DFT results

When rhombohedral MnTe8Ti4 (space group R-3m) is calculated with r²SCAN+rVV10, the total magnetic moment per atom is 0.5 Bohr magnetons per atom.
When orthorhombic PtSSc2 (space group Cmcm) is calculated with r2SCAN meta-GGA, the rigidity modulus is 50.9 GPa, the Young's modulus is 133 GPa, the Poisson ratio is 0.31, the mass density is 7.13 g/cm³, the bulk modulus −V(∂P/∂V) is 114 GPa and the Ranganathan–Ostoja-Starzewski anisotropy index is 1.0.
When the (110) surface of WBe12 (space group I4/mmm) (ending in half a plane of Be over 2 Be and 2 Be) is calculated with r2SCAN meta-GGA, the directionally averaged tensile surface stress is 2.3 N/m.
We ran r²SCAN+rVV10 on tetragonal AcPaS4 (space group P4/mmm) and found that its avg. Bader charge (Ac) is 2.08 e, its avg. Bader charge (Pa) is 2.39 e and its avg. Bader charge (S) is -1.12 e.
When tetragonal AsBiCa4O (space group I4mm) is calculated with r2SCAN meta-GGA, the rms vibrational amplitude of oxygen in the c direction at 298 K is 0.108 angstrom and the u_rms,⊥c(O, 298 K) is 0.080 angstrom.
We ran r2SCAN meta-GGA on orthorhombic F4InK (space group Pnma) and found that its electric field gradient (EFG) Vzz at indium nuclei is -11.6 ×10²¹ V/m², its In-site field-gradient asymmetry parameter is 0.03, its abs(CQ) for In is 217 MHz and its highest zero-field quadrupole resonance frequency of the In nuclei is 36.2 MHz.
When tetragonal GeIn2S (space group P-4m2) is calculated with r²SCAN+rVV10, the calculated min. direct gap is 0.06 eV.
We ran DFT (PBEsol) on orthorhombic Al2FeSc (space group Cmcm) (alternating spin-up and spin-down (001) planes) and found that its density of electronic states g(E) within roughly 0.4 eV on either side of the Fermi level is 0.919 states/eV per atom, its maximum spin magnetic moment on a single atom is 0.000 μ_B and its E − EFM (reference started ferromagnetic) is 0.02 meV per Fe atom.
We ran r2SCAN meta-GGA on orthorhombic CHoRu2Si (space group Cmcm) and found that its ε2 at 3 eV excluding the intraband (Drude) term is 16 and its ε2 at 5 eV excluding the intraband (Drude) term is 8.4.
We ran r²SCAN+rVV10 on triclinic F9Se2Tl (space group P-1) and found that its formation energy per atom is -1.9 eV per atom.
We ran r2SCAN meta-GGA on tetragonal Ba2O4Po (space group I4/mmm) and found that its mh* (ab plane) is 0.091 mₑ.
When rhombohedral Co7Hf3Mn2 (space group R-3m) is calculated with r²SCAN+SOC, the spin contribution to the magnetization is 1.03 T.
We ran BEEF-vdW on an ε-Fe2N-type CW2(11-20) slab (film 7.8 angstroms in thickness) (remark: doubtful: it includes the strain energy of another functional's geometry) and found that its specific surface energy is 3.4 J/m^2.
We ran r²SCAN+rVV10 shifted to the HSE06 gap on Li2Ba4Cd3As6 (space group Cmcm) and found that its long-wavelength refractive index is 3.17, its high-frequency relative permittivity is 10.0, its 589 nm refractive index is 3.61, its optical anisotropy Δn in the long-wavelength limit is 0.145, its Δn(589 nm) is 0.510 and its absorption threshold for vertical transitions at α = 1 μm⁻¹ is 1.25 eV.
We ran r2SCAN meta-GGA on tetragonal AlBaFGe (space group P4/nmm) and found that its percent change in lattice parameter a per 1% change in volume is 0.28 and its % change in c per 1% change in cell volume is 0.44.
We ran r²SCAN+D3(BJ)-ATM on orthorhombic AgCdCsSe2 (space group Cmme) and found that its CBM effective mass is 0.28 mₑ.